First-principles data

| Crystal | Symmetry | Functional | Constant-volume heat capacity (Cv, 50 K) [J/(mol K)] | Constant-volume heat capacity (Cv, 100 K) [J/(mol K)] | Constant-volume heat capacity (Cv, 200 K) [J/(mol K)] | Constant-volume heat capacity (Cv, 298 K) [J/(mol K)] | Constant-volume heat capacity (Cv, 600 K) [J/(mol K)] | Constant-volume heat capacity (Cv, 1000 K) [J/(mol K)] |
|---|---|---|---|---|---|---|---|---|
| Y2MnS4 | Fd-3m, no. 227 | r2SCAN | 38.5 | 95.9 | 146.3 | 161.0 | 170.8 | 173.6 |
| BaLaAuSe3 | Cmcm, no. 63 | r2SCAN+rVV10 | 77.4 | 121.2 | 141.6 | 145.8 | 148.8 | 149.4 |
| Zn2Ni3O8 | C2/m, no. 12 | r2SCAN+U | 22 | 72 | 165 | 228 | 294 | 313 |
| Ga(SO4)F | C2/c | r2SCAN | 16.1 | 46.9 | 90.3 | 115.5 | 150.5 | 164.5 |
| Y3Si6N11 | P4bm, no. 100 | r2SCAN | 30 | 100 | 220 | 306 | 426 | 470 |
| MgSiF6 | R-3, no. 148 | r2SCAN | 19.2 | 54.4 | 112.8 | 146.4 | 182.4 | 192.8 |
| TlSr2NbO6 | P21/c | r2SCAN | 46 | 106 | 176 | 208 | 237 | 245 |
| TlCu(SO4)(OH) | P21/m | r2SCAN+rVV10 | 48.6 | 80.1 | 120.6 | 148.5 | 189.9 | 207.0 |
| K2Mn3(HPO3)4 | R-3m, no. 166 | r2SCAN+U | 80 | 202 | 322 | 392 | 510 | 568 |
| GaOCl | Pmmn, no. 59 | r2SCAN+rVV10 | 11.1 | 29.7 | 51.9 | 61.8 | 70.8 | 73.2 |
| TiFe4Si3 | P4/mmm, no. 123 | r2SCAN | 8.0 | 54.4 | 133.6 | 165.6 | 190.4 | 196.0 |
| Hg2CdTe3 | Cc | r2SCAN+rVV10 | 88.2 | 126.6 | 143.4 | 146.4 | 148.8 | 149.4 |